Compound	Symmetry	Case	Theory	Remark	Result	experimental value
NbPt3	P21/m	(201) surface	r2SCAN	-	surface energy 2.17 J/m²	-
R-3m PtCoO2(01-12) on Pmn21 Cu2ZnSiS4(010)	-	-	r²SCAN+rVV10 with HSE06 band edges	this method failed a lab check: a barrier's change between two metals on one substrate	n-type Schottky barrier height 1.48 eV; p-type Schottky barrier height 1.22 eV	-
Au2AgO4	I4_1/a	-	HSE06	-	computed energy gap 1.34 eV	-
FrRb2Ag3P2	R-3m	-	r2SCAN	without LO-TO splitting	highest optical phonon frequency at Γ 302 cm^-1	-
Pd3RhMn4	Pmmm	-	r2SCAN	-	d ln M/d ln V 0.44; K 144 GPa	-
Er211	Pnma	-	r2SCAN	-	bulk elastic modulus 140 GPa	-
Cu4RhLa	Cmmm	-	r2SCAN	-	density of states at the Fermi energy 0.31 per eV per atom	-
Sc3TaNb2C6	C2/m	(010) surface, 4.8 Å film	HSE06	doubtful: it includes the strain energy of another functional's geometry	surface energy 3.50 J/m²	-
monoclinic vanadium sesquioxide	-	-	r²SCANh	-	Eg (r2SCANh) 1.43 eV; ΔEg (smallest vertical gap minus band gap, r²SCANh) 0.10 eV	optical gap 0.66 eV (monoclinic, low-temperature insulating phase)
C11H11N5O5	P-1	-	r²SCAN+rVV10	-	N 2p orbital occupancy per atom 3.4; centroid of the occupied N 2p PDOS (E_VBM = 0) -5.72 eV	-
melilite-type ZnCa2Ge2O7	-	-	r2SCAN	has imaginary modes	ε∞ 3.13; refractive index n 1.77; birefringence 0.007; reflectance R (hν < Eg) 0.077; electronic polarisability 16.2 Å³ per formula unit; ωLO,max 868 cm^-1	-
HgMgS2	P3m1	conduction electrons	HSE06 with spin–orbit coupling	-	S at carrier concentration 1e+18 cm⁻³ and T = 300 K -269 uV/K; S at carrier concentration 1e+19 cm⁻³ and T = 300 K -104 uV/K; S at carrier concentration 1e+20 cm⁻³ and T = 300 K -27 uV/K	-
Ba2CdF6	Immm	-	WC	doubtful	mh* (harmonic average over directions) 4.427 m_e	-
Co4IrPtNi2Al8	Fmm2	-	r2SCAN	-	magnetic moment 0.23 μB/atom	-
WMo3Se8	P-6m2	at 300 K	r²SCAN+rVV10	-	Λ_median of heat-carrying phonons 130 nm; median speed of heat-carrying phonons 2.7 km s⁻¹; median lifetime of the phonons responsible for heat conduction 38 ps	-
Al6Cu6Mg	Immm	-	r2SCAN	-	C44 47.7 GPa; C55 58.6 GPa; C66 52.3 GPa	-
BiSb3Te6	Cm	H interstitial defect, in the growth that favours it most	r²SCAN+rVV10 with HSE06 band edges	-	formation energy at the VBM for charge state +1 1.47 eV; formation energy at the VBM for charge state -1 2.15 eV	-
Pa2MnS6	Pnnm	-	r²SCAN+rVV10	-	magnetic moment 0.00 μB/atom	-
NbLi8O6	P-1	-	r2SCAN	-	rms displacement of O along the a axis at 298 K 0.080 Å; u_rms(O) along b at 298 K 0.081 Å; √⟨u_c²⟩ of O at 298 K 0.080 Å	-
ZnSiSb2	I-42d	self-localized electron	r²SCAN+rVV10	no self-trapped carrier was found	stabilisation energy of the self-trapped state 0.00 eV	-
CrCu4Se4	I-42m	-	r2SCAN	-	vibrational free energy F_vib at T = 50 K 26 meV per atom; vibrational free energy F_vib at T = 100 K 21 meV per atom; vibrational free energy F_vib at T = 200 K -1 meV per atom; vibrational free energy F_vib at T = 298 K -35 meV per atom; vibrational free energy F_vib at T = 600 K -181 meV per atom; vibrational free energy F_vib at T = 1000 K -436 meV per atom	-
SrCaCu2F8	I-4	-	r²SCAN shifted to the HSE06 gap	-	lowest photon energy with direct absorption coefficient α_dir ≥ 1 μm⁻¹ 5.23 eV; computed absorption onset relative to the band gap 0.08 eV; lowest photon energy with direct absorption coefficient α_dir ≥ 10 μm⁻¹ 7.32 eV; α at 589 nm (direct transitions only) 0.00 per μm; ideal PCE at 0.5 μm absorber thickness (direct transitions only) 0.0 %	-
zirconium triselenide	P2_1/m	conduction electrons	HSE06 with spin–orbit coupling	-	S at carrier concentration 1e+18 cm⁻³ and T = 300 K -535 uV/K; S at carrier concentration 1e+19 cm⁻³ and T = 300 K -340 uV/K; S at carrier concentration 1e+20 cm⁻³ and T = 300 K -165 uV/K; S at carrier concentration 1e+21 cm⁻³ and T = 300 K -42 uV/K	-
In2SSeTe	P2_1/m	-	rVV10	without LO-TO splitting	highest optical phonon frequency at Γ 250 cm^-1	-
RhGaCoO4	P4_122	-	r²SCAN+U	-	conduction-band effective mass 1.30 m_e	-
ScCmCl6	C2	-	r²SCAN+rVV10	-	conduction-band effective mass 17.00 m_e	-
Tl2CdSiTe4	I-42m	-	r2SCAN	-	heat of formation -0.36 eV per atom	-
PaScSr2O6	P2_1/c	-	r2SCAN	-	magnitude of e²qQ/h at the Sc site 3.03 MHz; highest Sc NQR frequency 0.639 MHz; Vzz(Pa) 9.07 ×10²¹ V/m²; ηQ(Pa) 0.48	-
Tc3Mo2Nb	P-3m1	(11-22) slab	r²SCAN+rVV10	-	E_vac − EF 4.05 eV	-
MgNiSiO4	Pnma	-	r²SCAN+U (on a learned potential's structures, which DFT didn't relax again where its forces were small, with any size correction from that potential's own relaxations)	-	activation energy for oxygen migration by the vacancy mechanism along the most favourable path 1.24 eV	-
VSrSi2O6	C2/c	-	r²SCAN with spin–orbit coupling	-	magnetocrystalline anisotropy coefficient 0.032 MJ/m³; magnetocrystalline anisotropy energy 0.024 meV per magnetic atom	-
BiZnO3	R3	at 300 K	r2SCAN	-	phonon thermal conductivity along the a axis 2.0 W m-1 K-1; κph ∥ b 2.0 W m-1 K-1; c-axis phonon thermal conductivity kph 1.9 W m-1 K-1	-